Crystal & Space group & Functional & Result \\
\hline
NiCoFeV & Pmmm & r2SCAN & number of electrons in occupied 3d states per Ni atom 8.8; nickel 3d band centre (filled states only, Fermi level at zero) -2.40 eV \\
Heusler AlMnAu2 & - & r2SCAN & number of electrons in occupied 5d states per Au atom 9.6; gold 5d band centre (filled states only, Fermi level at zero) -5.53 eV; number of electrons in occupied 3d states per Mn atom 5.5; manganese 3d band centre (filled states only, Fermi level at zero) -3.42 eV; number of electrons in occupied 3p states per Al atom 2.8; aluminum 3p band centre (filled states only, Fermi level at zero) -4.20 eV \\
Sn4Ag3MgLa2 & P-4m2 & r2SCAN & number of electrons in occupied 5s states per Sn atom 1.5; tin 5s band centre (filled states only, Fermi level at zero) -7.54 eV; number of electrons in occupied 5p states per Sn atom 3.2; tin 5p band centre (filled states only, Fermi level at zero) -2.64 eV \\
Hg3NaRb4F12 & Im-3m & r2SCAN & number of electrons in occupied 4p states per Rb atom 6.0; rubidium 4p band centre (filled states only, Fermi level at zero) -8.76 eV; number of electrons in occupied 5d states per Hg atom 9.8; mercury 5d band centre (filled states only, Fermi level at zero) -4.64 eV; number of electrons in occupied 2p states per F atom 5.7; fluorine 2p band centre (filled states only, Fermi level at zero) -2.67 eV \\
Au2Ga2Al & P63/mmc & r2SCAN & number of electrons in occupied 5d states per Au atom 9.5; gold 5d band centre (filled states only, Fermi level at zero) -5.67 eV; number of electrons in occupied 4s states per Ga atom 1.2; gallium 4s band centre (filled states only, Fermi level at zero) -6.49 eV; number of electrons in occupied 4p states per Ga atom 2.1; gallium 4p band centre (filled states only, Fermi level at zero) -3.94 eV \\
Zn2CoLa8 & C2/m & r2SCAN & number of electrons in occupied 5d states per La atom 2.4; lanthanum 5d band centre (filled states only, Fermi level at zero) -1.18 eV; number of electrons in occupied 4f states per La atom 0.1; lanthanum 4f band centre (filled states only, Fermi level at zero) -0.83 eV; number of electrons in occupied 3d states per Co atom 7.8; cobalt 3d band centre (filled states only, Fermi level at zero) -1.95 eV \\
K2PF8 & C2/m & r2SCAN & number of electrons in occupied 3p states per K atom 6.0; centre of gravity of the occupied K 3p states with respect to the top of the valence band -9.76 eV; number of electrons in occupied 3p states per P atom 0.8; centre of gravity of the occupied P 3p states with respect to the top of the valence band -6.47 eV; number of electrons in occupied 2p states per F atom 5.5; centre of gravity of the occupied F 2p states with respect to the top of the valence band -2.73 eV \\
Al2Pt3La & P6/mmm & r2SCAN & number of electrons in occupied 3p states per Al atom 2.1; aluminum 3p band centre (filled states only, Fermi level at zero) -4.06 eV \\